When orthorhombic ZnSnAsP (space group I2₁2₁2₁) is calculated with HSE06, the largest P–ligand distance in the first coordination shell is 2.532 Å.